At the r²SCAN+rVV10 level, Sb2Se (C2/m) shows a maximum ρλ over the transport axes of 16.7 ×10⁻¹⁶ Ω m².

According to DFT-r2SCAN, VScB4 (P6/mmm) has a maximum ρλ over the transport axes of 32.6 ×10⁻¹⁶ Ω m².

At the DFT-r2SCAN level, Ca3AgIn3Si2 (P-62m) shows a maximum ρλ over the transport axes of 40.7 ×10⁻¹⁶ Ω m².

According to DFT-r2SCAN, AlZn3Hf2 (Fmmm) has a maximum ρλ over the transport axes of 19.2 ×10⁻¹⁶ Ω m².

At the r²SCAN+rVV10 level, BiCaSr (P4/nmm) shows a maximum ρλ over the transport axes of 156 ×10⁻¹⁶ Ω m² and a transport spin polarisation of 70 %.

At the DFT-r2SCAN level, In5Mg (Cmmm) shows a maximum ρλ over the transport axes of 11.1 ×10⁻¹⁶ Ω m².

At the DFT-r2SCAN level, CdCaGe (P-62m) shows a maximum ρλ over the transport axes of 351 ×10⁻¹⁶ Ω m².

According to r²SCAN+rVV10, YCa2Sr3Te6 (C2/m) has a maximum ρλ over the transport axes of 66.3 ×10⁻¹⁶ Ω m².

According to DFT-r2SCAN, CuPt2La (R-3m) has a maximum ρλ over the transport axes of 31.1 ×10⁻¹⁶ Ω m².

At the DFT-r2SCAN level, La3Ge5 (Cmcm) shows a maximum ρλ over the transport axes of 28.5 ×10⁻¹⁶ Ω m².

At the DFT-r2SCAN level, Cr3Nb2B4 (P2_1/c) shows a maximum ρλ over the transport axes of 16.8 ×10⁻¹⁶ Ω m².

According to DFT-r2SCAN, Ni2MgCa2 (C2/c) has a maximum ρλ over the transport axes of 27.3 ×10⁻¹⁶ Ω m².

According to DFT-r2SCAN, GaTa4C3 (P6_3/mmc) has a maximum ρλ over the transport axes of 20.5 ×10⁻¹⁶ Ω m².

According to DFT-r2SCAN, Nb2ZrGe (Cmcm) has a maximum ρλ over the transport axes of 34.6 ×10⁻¹⁶ Ω m².

At the DFT-r2SCAN level, Co2Y2SiC (Immm) shows a maximum ρλ over the transport axes of 106 ×10⁻¹⁶ Ω m².

At the DFT-r2SCAN level, LiIr3 (Imm2) shows a maximum ρλ over the transport axes of 11.0 ×10⁻¹⁶ Ω m².

According to DFT-r2SCAN, Pd2EuGe (Pnma) has a maximum ρλ over the transport axes of 27.1 ×10⁻¹⁶ Ω m².

According to DFT-r2SCAN, InZr4MgN2 (P-6m2) has a maximum ρλ over the transport axes of 25.3 ×10⁻¹⁶ Ω m².

At the DFT-r2SCAN level, Al4AuPt3La2 (P-4m2) shows a maximum ρλ over the transport axes of 26.8 ×10⁻¹⁶ Ω m².

At the DFT-r2SCAN level, Rh4Ca3Sb4 (Immm) shows a maximum ρλ over the transport axes of 27.4 ×10⁻¹⁶ Ω m².

At the DFT-r2SCAN level, AuPr2P2O (C2/m) shows a maximum ρλ over the transport axes of 316 ×10⁻¹⁶ Ω m².

At the DFT-r2SCAN level, GaPdLaGe2 (I-4m2) shows a maximum ρλ over the transport axes of 31.9 ×10⁻¹⁶ Ω m².

At the DFT-r2SCAN level, VMoP2 (Imm2) shows a maximum ρλ over the transport axes of 14.3 ×10⁻¹⁶ Ω m².

At the DFT-r2SCAN level, AlGa5Ti4 (P4/m) shows a maximum ρλ over the transport axes of 19.7 ×10⁻¹⁶ Ω m².